Calculated properties

Compound  Space group  System  Theory  Work function φ [eV]
cubic Er$_{5}$Mg$_{24}$(211) surface  No. 217  outermost layer Er, subsurface 2 Mg  DFT (r2SCAN)  3.3